Q: What does r²SCAN give for tetragonal HfTiNbAu in P4mm?
A: The unscreened Drude plasma frequency ħω_p is 5.09 eV, the lowest principal unscreened plasma frequency is 4.21 eV, the lowest plasmon energy is 13.34 eV, the quasi-static Q_LSPR (−ε1/ε2) at 633 nm is 0.22, the solar absorptance of an opaque sample is 38 % and the visible light transmittance of a 10 nm film is 25 %.

Q: What does r²SCAN give for TaCoNiRh in Pmmm?
A: The G is 135 GPa, the Young modulus is 343 GPa, the Poisson's coefficient ν is 0.27, the D_calc is 13 g/cc, the bulk modulus of elasticity is 251 GPa and the universal elastic anisotropy (AU) is 0.47.

Q: What does HSE06 give for a slab model of the (11-20) surface of Mg2YAs2 (about 11 Å thick (on the ordered crystal's own axes))?
A: The density of states within about 0.2 eV of the Fermi energy is 0.373 states/eV per atom.

Task: estimate the r2SCAN with HSE06 band edges result for Al incorporated on the Zn sublattice in cubic Zn4P6ON12 in I-43m.
Answer: FWHM at 300 K of the luminescence from hole capture by a centre of charge 0 0.54 eV

Q: What does r²SCAN give for orthorhombic Sc3Ir7B2 in Cmmm?
A: The reflectivity (450 nm) is 53 %, the reflectivity (550 nm) is 50 %, the reflectivity (633 nm) is 51 % and the reflectivity (650 nm) is 52 %.

Q: What does r²SCAN give for rhombohedral Sc5Al2 in R-3m?
A: The imaginary part of the interband dielectric function at 0.5 eV is 59, the imaginary part of the interband dielectric function at 0.75 eV is 42, the imaginary part of the interband dielectric function at 1 eV is 37, the imaginary part of the interband dielectric function at 1.25 eV is 25, the imaginary part of the interband dielectric function at 1.5 eV is 21 and the imaginary part of the interband dielectric function at 2 eV is 22.

Task: estimate the linear response in PBEsol result for tetragonal LiPdH2 in I41/amd.
Answer: λep 0.40

Task: estimate the r²SCAN result for tetragonal SrPd4Sb2 in P42/mnm.
Answer: incompressibility 107 GPa

Q: What does r²SCAN give for W2Ni21B6 in Fm-3m?
A: The incompressibility is 269 GPa.

Task: estimate the r²SCAN result for TiRh2Zn in P4/mmm.
Answer: first-neighbor distance r(Rh–Zn) 2.62 Å and first-neighbor distance r(Ti–Rh) 2.62 Å

Q: What does r²SCAN give for cubic ScZrCuGa in F-43m?
A: The ⟨q_Bader⟩(Sc) is 1.45 e, the ⟨q_Bader⟩(Zr) is 1.17 e, the ⟨q_Bader⟩(Cu) is -1.11 e and the ⟨q_Bader⟩(Ga) is -1.50 e.

Q: What does HSE06 give for a H interstitial next to a vacant Si site in zinc-blende Si0.5Ge0.5 in F-43m (an ordered alloy)?
A: The binding energy Eb for EF at the VBM (energy released on pairing) is 1.48 eV, the binding energy Eb for EF at midgap (energy released on pairing) is 1.89 eV, the binding energy Eb for EF at the CBM (energy released on pairing) is 1.32 eV and the binding energy Eb for neutral defects (energy released on pairing) is 2.32 eV.

Task: estimate the r²SCAN result for tetragonal YNi4Ga8 in I4/mmm.
Answer: volume-normalized absorption cross section of a small nanosphere in water (400–700 nm) 13 μm²/μm³ and volume-normalized absorption cross section of a small nanosphere in water (700–1350 nm) 5.2 μm²/μm³

Q: What does WC give for orthorhombic Ta3CoPd2Ge3 in Amm2 (remark: doubtful: it includes the strain energy of another functional's geometry)?
A: The enthalpy of formation is -0.39 eV/atom.

Q: What does r2SCAN + spin-orbit coupling give for LaSiBO5 stillwellite in P3121?
A: The r2SCAN Eg w/ SOC is 4.97 eV.

Task: estimate the r2SCAN + spin-orbit coupling result for n-type conduction in rhombohedral Al6Ge5 in R-3c (remark: The undoped crystal's own electrons and holes change the coefficient by 10 μV/K or more up to 10¹⁸ per cm³ at 600 K and up to 10¹⁹ at 900 K, and the second set's often at heavier doping and lower temperature too. Those values hang on the gap, and on giving electrons and holes the same relaxation time. r2SCAN usually makes a gap too narrow. HSE06 gives these bands a gap of 0.78 eV).
Answer: Seebeck coefficient at 300 K and a carrier concentration of 1e+18 cm⁻³ -546 μV/K, Seebeck coefficient at 300 K and a carrier concentration of 1e+19 cm⁻³ -350 μV/K, Seebeck coefficient at 300 K and a carrier concentration of 1e+20 cm⁻³ -174 μV/K and Seebeck coefficient at 300 K and a carrier concentration of 1e+21 cm⁻³ -53 μV/K

Task: estimate the r²SCAN result for Ga2GeV12S24 in Imm2.
Answer: calculated bandgap energy 0.12 eV

Task: estimate the r²SCAN result for orthorhombic HfPt2Au in Pmmn.
Answer: volume-normalized absorption cross section of a small nanosphere in water (400–700 nm) 13 μm²/μm³ and volume-normalized absorption cross section of a small nanosphere in water (700–1350 nm) 5.3 μm²/μm³

Q: What does r2SCAN+rVV10 give for monoclinic potassium hexachlorotantalate(V) (KTaCl6) in C2/c?
A: The atomization energy per atom with SOC is 3.92 eV/atom.

Q: What does r²SCAN give for CaAu2In in P63/mmc?
A: The gold 5d occupation number per atom is 9.7, the centroid of the occupied Au 5d PDOS (EF = 0) is -4.69 eV, the indium 5s occupation number per atom is 1.5, the centroid of the occupied In 5s PDOS (EF = 0) is -5.62 eV, the indium 5p occupation number per atom is 2.6 and the centroid of the occupied In 5p PDOS (EF = 0) is -2.87 eV.

Task: estimate the r2SCAN+rVV10 result for Na2Bi2US6 in C2/m.
Answer: hull distance 24 meV atom⁻¹, cohesive energy of the solid 4.01 eV/atom, D_calc 5.32 g/cc and ΔHf (incl. SOC) -1.052 eV/atom

Q: What does r²SCAN give for NdZnAl in P-62m (remark: doubtful)?
A: The density of states within about 0.2 eV of the Fermi energy is 1.072 states/eV per atom.

Task: estimate the r²SCAN result for monoclinic Sr2LaPtO6 in P21/c (at 600 K).
Answer: cubic-to-harmonic force ratio in percent at classical thermal displacements 21, 100 × τ_4ph⁻¹/τ_total⁻¹ for heat-carrying modes 15 and percent of lattice heat conduction due to interband phonon tunneling 35

Task: estimate the r²SCAN result for orthorhombic Mg2CuIn3 in Cmcm.
Answer: partial DOS of Cu 3d states at EF per eV and Cu atom 0.071, partial DOS of In 5s states at EF per eV and In atom 0.088 and partial DOS of In 5p states at EF per eV and In atom 0.39